Calculated properties

When sulvanite Cu3VS4 in #215 is calculated with DFT-PBE (remark: the highest of several), the LO phonon frequency at Γ is 443 1/cm.